At the r²SCAN level, LaPt$_3$Si$_2$ (space group C2/m) shows a cell volume per atom of 18 Å³ per atom. According to r²SCAN, Li8PtO6 (space group R-3) has a convex hull distance ΔE$_{hull}$ of 0.0 meV atom⁻¹, an atomisation energy per atom of 4.15 eV/atom, a D$_{calc}$ of 4.59 g/cm3 and a ΔE$_f$ with SOC of -1.802 eV/atom. According to r2SCAN+D3(BJ)+SOC, RhAuCuZn (space group F-43m) has a DOS near E$_F$ (about ±0.2 eV) of 0.200 states/eV per atom and an avg. Fermi velocity v$_F$ of 8.391 10⁵ m/s. According to r2SCAN+rVV10, Nb$_3$VTe$_6$ (space group P6$_3$22) has a Fermi-level DOS including spin-orbit effects of 0.15 per eV per atom. According to r²SCAN, Hf$_2$ZrGaN (space group Cmcm) has an electronic density of states at the Fermi level N(E$_F$) of 0.49 per eV per atom. At the B1WC level, Ba$_4$AsSbBr$_2$ (space group P2/m) shows a computed band gap E$_g$ of 1.6 eV. At the PET-OMat-S (machine-learned potential) level, VRu$_4$Ge$_3$ (space group I4/mmm) shows a G$_H$ of 72.98 GPa, a VRH Young's modulus of 196.5 GPa, an elastic constant C$_{11}$ of 308.2 GPa, an elastic constant C$_{12}$ of 177.9 GPa, an elastic constant C$_{13}$ of 148.9 GPa and an elastic constant C$_{33}$ of 345.4 GPa. According to r²SCAN, Ti2In2N (space group R-3m) (remark: without LO-TO splitting) has a highest Γ-point phonon frequency of 560 cm^-1. According to r2SCAN+rVV10 and r2SCAN, AgGaSe2 (space group P-4m2) has a mean longitudinal optical phonon energy of 26 meV. At the r²SCAN level, CrNi2Ir (space group Pmm2) shows a Cr–Ni nearest-neighbor distance of 2.46 Å, a nearest-neighbour Ni–Ni distance of 2.51 Å and a Ni–Ir nearest-neighbor distance of 2.52 Å. According to HSE, a (110)-oriented ScHfCo$_2$ surface (space group P4/mmm) (6.6 Å film) has a computed band gap E$_g$ of 0.0 eV. According to r²SCAN, anatase HfO$_2$ (space group I4$_1$/amd) has a Hf c-axis RMS displacement at 298 K of 0.059 Å, an rms vibrational amplitude of hafnium in a direction perpendicular to c at 298 K of 0.059 Å, an O c-axis RMS displacement at 298 K of 0.071 Å and an rms vibrational amplitude of oxygen in a direction perpendicular to c at 298 K of 0.091 Å.